| Compound | Space group | System | Method | Remark | Result |
|---|---|---|---|---|---|
| YRhCu₄ | Cmmm | - | DFT (r2SCAN) | - | unscreened plasma energy of free electrons 4.50 eV; least unscreened plasma energy over polarisations 3.19 eV; lowest plasmon 12.31 eV; plasmonic quality −ε1/ε2 at 633 nm 0.37; sunlight absorbed by an opaque piece 33 %; daylight through a 10 nm film 20 % |
| Gd₂OS₂ | P2₁/c | temp. 300 K | DFT (r2SCAN) | - | median free path (heat carriers) 44 nm; median speed (heat carriers) 2.3 km/s; median lifetime (heat carriers) 17 ps |
| Ca₃IrIn₃Ge₂ | P6̄2m | - | DFT (r2SCAN) | - | quadrupole coupling size (In) 186 MHz; highest NQR line (In) 30.3 MHz; field gradient Vzz (Ge) -14.6 ×10²¹ V/m²; field gradient's asymmetry (Ge) 0.00; quadrupole coupling size (Ge) 69.0 MHz; highest NQR line (Ge) 11.5 MHz |
| ZnIn₂Ga₂As₄Te | P1 | - | r2SCAN+rVV10 | - | energy of formation -0.39 eV/atom |
| lanthanum oxysulfide (0001)/iron diselenide (010) | - | - | r2SCAN+rVV10 | - | work of separation 0.58 J/m²; shortest distance across 2.09 Å; interface dipole -1.14 eV |
| YSc6Zr | P-6m2 | - | DFT (r2SCAN) | - | magnetisation 0.25 T; spin polarisation at Fermi level -26 % |
| Sc3PdPt2 | P-3m1 | - | DFT (r2SCAN) | - | colour CIELAB (L*) 76; colour CIELAB (a*) -6; colour CIELAB (b*) 38; colour CIELAB (C*) 38 |
| Y₂BiO₂(001)/strontium stannate (010) | - | - | r2SCAN+rVV10 | - | shortest distance across 2.30 Å; interface dipole 0.386 eV |
| ordered inverse spinel magnesium orthostannate | P4₁22 | - | r2SCAN+U, scaled to measurement | - | energy of Mn²⁺'s emission from r2SCAN+U 2.53 eV |
| a-SiO₂–Al₂O₃–TiO₂ (88.3 mol% SiO₂, 6.4 mol% Al₂O₃, 5.3 mol% TiO₂) | - | - | hybrid DFT (HSE06) | a learned potential made the glass | computed gap with tail states 5.174 eV |
| AlTaO4 | I41md | - | DFT (r2SCAN) | - | elastic constant (C11) 469 GPa; elastic constant (C12) 52.0 GPa; elastic constant (C13) 155 GPa; elastic constant (C33) 502 GPa; elastic constant (C44) 136 GPa; elastic constant (C66) 64.1 GPa |
| Hf₃B₄ | Immm | - | DFT (r2SCAN) | - | rms displacement along one axis at 298 K (Hf) 0.046 Å; rms displacement along one axis at 298 K (B) 0.062 Å |
| Ba2Pd4ZnSn3 | P-4m2 | - | DFT (r2SCAN) | - | quadrupole coupling size (Zn) 13.2 MHz; highest NQR line (Zn) 3.96 MHz |
| InAl₂P₃ | I4̄m2 | +1% [001] uniaxial strain | DFT (PBEsol) | - | lowest optical phonon at the zone centre (negative if imaginary) 85.07 cm⁻¹; mean lattice thermal conductivity at 300 K 28.84 W/(m K); lattice thermal conductivity across the c axis at 300 K 33.39 W/(m K); mean lattice thermal conductivity at 300 K with a single isotope of each element 28.90 W/(m K) |
| Ti7InN2 | Fm-3m | - | DFT (PBEsol) | - | volume 14.2 Å³/atom |
| KZnScF₆ | Imma | - | DFT (r2SCAN) | - | distance to the next valence band 0.63 eV |
| Lu2Si2O7 | C2/m | Sn substituting for Lu, 1 in 6 | r2SCAN+D3(BJ) | - | net spin moment of the cell 1 μB; largest spin moment on one atom 0.244 μB |
| AgB₄O₆F | C2 | - | r2SCAN+rVV10 | - | nearest neighbours (B–O) 1.35 Å; nearest neighbours (B–F) 1.41 Å; nearest neighbours (Ag–O) 2.45 Å |
| glassy Zr₁₈.₁Si₁₁.₈Ta₃O₆₇.₂ | - | - | r2SCAN+rVV10 | a learned potential made the glass | mean Born charge (O) -2.21 e; mean Born charge (Si) 3.59 e; mean Born charge (Ta) 5.44 e; mean Born charge (Zr) 4.93 e |
| Zr₂GeTe | P6₃/mmc | (101̄0)-oriented surface | DFT (r2SCAN) | - | surface energy 1.14 J/m2 |
| Ag₂ZrTe₃ | C2/m | (100)-oriented surface, top layer Ag, then Te | r2SCAN+rVV10 | - | tensile surface stress averaged over directions -0.3 N/m |
| YAgZn₁₇ | R3m | - | DFT (r2SCAN) | - | colour CIELAB (L*) 86; colour CIELAB (a*) 0.00; colour CIELAB (b*) -3; colour CIELAB (C*) 3 |
| Nb2(PO4)3 | Pbcn | - | DFT (r2SCAN) | - | magnetisation 0.049 T; spin polarisation at Fermi level 100 % |
| CaCo3B2 | P6/mmm | - | DFT (r2SCAN) | - | plasma frequency 3.30 eV; rms Fermi velocity 4.14 ×10⁵ m/s; resistivity times mean free path 19.5 ×10⁻¹⁶ Ω m²; lowest plasma frequency 3.07 eV; highest plasma frequency 3.72 eV; resistivity times mean free path along best axis 15.7 ×10⁻¹⁶ Ω m² |